DFT results

RbCeBeSe4 (No. 11); r2SCAN+rVV10; magnetic moment: 0.29 μB/formula unit
KFeO(SeO3) (No. 1); GGA-PBE; magnetic moment: 0.00 μB/formula unit
stannite-type CuZn2InS4; HSE06+D3; magnetic moment: 0.00 μB/formula unit
langasite-type Ba3Fe3TaSi2O14; r²SCAN (remark: the magnetic order is undecided); magnetic moment: 5.00 μB/formula unit
cubic Laves phase SmRh2; revPBE+D3 (remark: 4f moments left out); magnetic moment: 0.00 μB/formula unit
RbLuF4 (No. 166); GGA-PBEsol; magnetic moment: 0.00 μB/formula unit
YMgTl2 (Fm-3m); GGA-PBE; magnetic moment: 0.00 μB/formula unit
PbLuMn2Te8 (Amm2); r2SCAN+rVV10; magnetic moment: 0.01 μB/formula unit
BaSrNiMoO6 (F-43m); HSE (remark: other calculations of this phase find no net moment); magnetic moment: 2.0 μB/formula unit
EuSi(PO4)2 (No. 12); r²SCAN (remark: the magnetic order is undecided); magnetic moment: 7.00 μB/formula unit
ScMnNiGa2 (No. 129); GGA-PBE; magnetic moment: 0.00 μB/formula unit
CsMn2B2 (No. 139); BLYP (remark: another spin order may be lower); magnetic moment: 3.52 μB/formula unit
Fe8Co2Si (No. 12); r²SCAN; magnetic moment: 24.33 μB/formula unit
Cu2Cr6B4O17 (No. 8); r²SCAN; magnetic moment: 0.00 μB/formula unit
CsK7Si8 (No. 91); r2SCAN+rVV10; magnetic moment: 0.00 μB/formula unit
MgCo3Sn4O12 (Im-3); r²SCAN (remark: another spin order may be lower); magnetic moment: 3.0 μB/formula unit
potassium fluoride (No. 225); r2SCAN+U; magnetic moment: 0.00 μB/formula unit
ScZr2Ta3C6 (No. 12); r²SCAN; magnetic moment: 0.00 μB/formula unit
MnCoB2 (No. 11); GGA-PBE; magnetic moment: 1.95 μB/formula unit
ScZrIn2 (No. 47); r²SCAN; magnetic moment: 0.00 μB/formula unit
black dioptase (CuSiO3) (R-3); r²SCAN; magnetic moment: 0.00 μB/formula unit
Ta2Te3 (C2/m); rev-vdW-DF2; magnetic moment: 0.00 μB/formula unit
TiPdZn (No. 107); r²SCAN; magnetic moment: 0.00 μB/formula unit
Cu3TeS2 (No. 12); HSE; magnetic moment: 0.56 μB/formula unit